Formula & Space group & Theory & Result \\
\hline
In4FeMg & #51 & r²SCAN & elastic constant (C11) 79.0 GPa; elastic constant (C12) 42.5 GPa; elastic constant (C13) 42.6 GPa; elastic constant (C22) 52.9 GPa; elastic constant (C23) 53.2 GPa; elastic constant (C33) 84.5 GPa \\
CuAg3Zn4 & P4/mmm & r²SCAN & elastic constant (C11) 141 GPa; elastic constant (C12) 92.7 GPa; elastic constant (C13) 109 GPa; elastic constant (C33) 115 GPa; elastic constant (C44) 68.2 GPa; elastic constant (C66) 52.0 GPa \\
Ga4La3Ge4 & #10 & r²SCAN & elastic constant (C44) 57.6 GPa; elastic constant (C55) 51.4 GPa; elastic constant (C66) 57.7 GPa; elastic constant (C15) 0.0 GPa; elastic constant (C25) 11.5 GPa; elastic constant (C35) -6.2 GPa \\
Ga2AuLa & #63 & r²SCAN & elastic constant (C44) 50.3 GPa; elastic constant (C55) 36.3 GPa; elastic constant (C66) 49.1 GPa \\
alpha′-Ga2S3 & #9 & r²SCAN & elastic constant (C44) 27.3 GPa; elastic constant (C55) 26.4 GPa; elastic constant (C66) 23.5 GPa; elastic constant (C15) -4.5 GPa; elastic constant (C25) -0.4 GPa; elastic constant (C35) -6.5 GPa \\
SnAg2SrSe2S2 & #5 & r2SCAN+rVV10 & elastic constant (C46) -0.6 GPa \\
Ti2La2O5Se2 & #12 & r²SCAN & elastic constant (C11) 193 GPa; elastic constant (C12) -6.2 GPa; elastic constant (C13) 59.4 GPa; elastic constant (C22) 208 GPa; elastic constant (C23) 60.5 GPa; elastic constant (C33) 92.9 GPa \\
La2Pt8Ge & Amm2 & r²SCAN & elastic constant (C11) 282 GPa; elastic constant (C12) 117 GPa; elastic constant (C13) 138 GPa; elastic constant (C22) 232 GPa; elastic constant (C23) 140 GPa; elastic constant (C33) 248 GPa \\
Ti4NbRh5 & P4/mmm & r²SCAN & elastic constant (C11) 328 GPa; elastic constant (C12) 122 GPa; elastic constant (C13) 166 GPa; elastic constant (C33) 308 GPa; elastic constant (C44) 66.7 GPa; elastic constant (C66) 50.1 GPa \\
La6CSe3S2 & #12 & r2SCAN+rVV10 & elastic constant (C11) 137 GPa; elastic constant (C12) 43.3 GPa; elastic constant (C13) 62.0 GPa; elastic constant (C22) 137 GPa; elastic constant (C23) 61.6 GPa; elastic constant (C33) 121 GPa \\
Ga2Au2ZrMg & #187 & r²SCAN & elastic constant (C11) 213 GPa; elastic constant (C12) 93.5 GPa; elastic constant (C13) 58.7 GPa; elastic constant (C33) 137 GPa; elastic constant (C44) 22.7 GPa \\
Ba2Si3O8 & #4 & r²SCAN & elastic constant (C11) 97.9 GPa; elastic constant (C12) 36.8 GPa; elastic constant (C13) 53.5 GPa; elastic constant (C22) 106 GPa; elastic constant (C23) 32.1 GPa; elastic constant (C33) 117 GPa \\